DFT results

Crystal, Functional, Cell volume (Z = 4) [Å³]
murdochite-type Mg6MnO8, r2SCAN+U, 585.6